When electron transport in CuSi2P3 (Cc, #9) is calculated with HSE06+SOC, the Seebeck coefficient at 900 K (doping 1e+18 per cm³) is -567 μV/K, the Seebeck coefficient at 900 K (doping 1e+19 per cm³) is -445 μV/K, the Seebeck coefficient at 900 K (doping 1e+20 per cm³) is -257 μV/K and the Seebeck coefficient at 900 K (doping 1e+21 per cm³) is -103 μV/K.
We ran r²SCAN on NbV6Mo2 (C2/m, #12) (remark: metallic, and in good metals electrons carry most of the heat) and found that its bulk over shear modulus is 3.92, its longitudinal sound speed is 5.80 km/s, its transverse sound speed is 2.53 km/s, its mean sound speed is 2.85 km/s, its Debye temperature is 350 K and its minimum lattice thermal conductivity is 1.0 W/(m K).
We ran r2SCAN+rVV10 on C5H4O2N2 (P21/m, #11) and found that its energy above hull is 229 meV/atom, its cohesive energy is 5.16 eV/atom and its density is 1.69 g/cm³.
When MoSi2N4 monolayer contacted by ZrTe2 is calculated with r2SCAN+rVV10, the unrelaxed work of separation is 0.273 J/m², the spacing is 3.518 Å, the work function of the contact is 5.001 eV and the change of vacuum level on adding the sheet is -0.151 eV.